LDA predicts that Cd3PbSe2S2 (space group C2) has an energy relative to the composition-weighted average of PbCd3Se4 and PbCd3S4 in their I-42m forms of -7.002 meV/atom and a directionally averaged hole effective mass (harmonic mean) of 0.956 m_0.